Simulation summary

* rock-salt LaS (Fm-3m): optB88-vdW TO phonon at Γ 259 cm⁻¹